Simulation summary

r2SCAN+rVV10 shifted to the HSE06 gap gives Sr$_{2}$AlGeAs (P2$_{1}$/m) a n(589 nm) at 31° from the a axis of 3.52, an index of refraction for b-polarized light (589 nm) of 3.73 and a refractive index at 589 nm at 14° to the c axis of 3.63. r2SCAN+U predicts that NiPtO$_{4}$ (Cmmm) has a rigidity modulus of 74 GPa and an elastic modulus (E) of 195 GPa. GGA-PBEsol predicts that ZrPt$_{6}$Ag (P4/mmm) (remark: without LO-TO splitting) has a highest phonon wavenumber at q = 0 (without LO–TO splitting) of 209 1/cm. HSE06 hybrid DFT predicts that Na$_{5}$BiO$_{5}$ (C2/m) has a calculated minimum direct band gap of 2.64 eV, a calculated electronic band gap E$_{g}$ with SOC included of 2.48 eV and a calculated minimum vertical band gap in the presence of SOC of 2.67 eV. r2SCAN meta-GGA gives the (110) surface of sillenite Bi$_{12}$GeO$_{20}$ (remark: perhaps lowered by a distortion) a surface formation energy of 0.81 J m⁻². SCAN gives Ga2Al10AsP7Sb4 (Cm) (remark: doubtful: it includes the strain energy of another functional's geometry) an enthalpy of formation of -0.42 eV atom⁻¹. r2SCAN meta-GGA predicts that La$_{6}$Ir$_{2}$Pt (P$\bar{3}$1m) has an imaginary part of the interband dielectric function at 3 eV of 11 and an imaginary part of the interband dielectric function at 5 eV of 7.7. LAK gives ThOTe (P4/nmm) (remark: it relaxed far from the starting structure) a lattice parameter along the a axis of 4.071 Å and a cell parameter along the c axis of 9.407 Å. Measurements on it find a = 4.118, c = 7.549 Å (PbFCl type). r2SCAN with HSE06 band edges gives interstitial H in Sc2WO6 (P42/mnm) (in the growth that favours it most) (remark: further charges may be stable) an energy of defect formation with the Fermi level at the gap centre of -0.15 eV. r2SCAN meta-GGA predicts that CaVTeO6 (P-31c) has a phonon free energy F$_{ph}$(50 K) of 72 meV/atom, a phonon free energy F$_{ph}$(100 K) of 70 meV/atom, a phonon free energy F$_{ph}$(200 K) of 62 meV/atom, a phonon free energy F$_{ph}$(298 K) of 47 meV/atom, a phonon free energy F$_{ph}$(600 K) of -35 meV/atom and a phonon free energy F$_{ph}$(1000 K) of -197 meV/atom. r2SCAN meta-GGA gives the (0001) surface of Zr$_{5}$C$_{4}$N (R$\bar{3}$m) (terminated by half a plane of N, with Zr beneath) a mean tensile surface stress (τ$_{11}$ + τ$_{22}$)/2 of -2.7 N/m. r2SCAN+rVV10 gives a CaCN$_{2}$(01$\bar{1}$2)/Rb$_{2}$CaH$_{4}$(001) junction an ideal work of separation (W$_{sep}$) of 0.348 J m⁻², a shortest distance across the interface of 2.48 Å and a dipole-induced potential shift at the interface of 0.557 eV. r2SCAN meta-GGA gives Fe$_{8}$Al (R$\bar{3}$) (remark: 37% if the elements aren't told apart) a Wulff area ratio A$_{hkl}$/A$_{total}$ for the dominant form of 20 %. r2SCAN meta-GGA predicts that Zr$_{6}$Tl$_{2}$H (Fm$\bar{3}$m) has a H 1s orbital occupancy per atom of 1.1 and a mean energy of the filled hydrogen 1s states measured from the Fermi level of -6.42 eV. MACE-MPA-0 (machine-learned potential) predicts that Zr2CrRh (Cmmm) has a bulk modulus B$_{0}$ of 124 GPa. HSE06+D3 predicts that Cu$_{2}$VTe$_{2}$ (R$\bar{3}$m) has a calculated band gap of 1.67 eV. r2SCAN meta-GGA gives ScIrAs (P$\bar{6}$2m) a λ at the reflectance dip of 500 nm and a minimum reflectance of the dip of 41 %. GGA-PBEsol gives Ga$_{2}$AlSb$_{3}$ (C222$_{1}$) a lowest zone-center optical phonon frequency (negative if imaginary) of 50.33 1/cm, a mean phonon thermal conductivity κ$_{ph}$ at a temperature of 300 K of 28.33 W/mK and an orientation-averaged phonon thermal conductivity at 300 K for isotopically pure material of 28.92 W/mK. vdW-DF-cx gives InBSb$_{2}$ (P$\bar{4}$m2) (-1% strain applied along the [100] axis) a cell volume per atom of 26.0 Å^3/atom. MACE-MPA-0 (machine-learned potential) predicts that neutral $\mathrm{In_{Ti}}$ (next to 4 In and 4 Ti) in Ti$_{3}$In (Fm$\bar{3}$m) (Ti-rich environment, 32 atoms per supercell) has an E$_{form}$ of 0.70 eV. r2SCAN meta-GGA predicts that NaGdTi2O6 (Pmn21) has an effective mass of electrons along the crystallographic a axis of 0.70 m0, an electron mass parallel to the c-axis of 1.8 m0 and an electron effective mass along the b axis of 1.8 m0. r2SCAN+rVV10 with HSE06 band edges predicts that Th$_{2}$N$_{2}$Te(101)/GeSe(100) has a valence band discontinuity ΔE$_{v}$ (positive if higher in Th$_{2}$N$_{2}$Te) of 0.08 eV and a conduction band discontinuity ΔE$_{c}$ (positive if higher in Th$_{2}$N$_{2}$Te) of 0.80 eV. r2SCAN+rVV10 predicts that Cs$_{3}$La$_{2}$PaSe$_{6}$ (C2/m) has a Pa spin moment magnitude (with SOC) of 1.08 μ_B. r2SCAN+rVV10 shifted to the HSE06 gap gives C$_{11}$H$_{10}$O$_{2}$ (P$\bar{1}$) a refractive index at 589 nm for light polarized along a of 1.54, a real part of the refractive index at 589 nm with the electric field 32° off the b axis of 1.90 and a refractive index at 589 nm at 20° to the c axis of 2.24.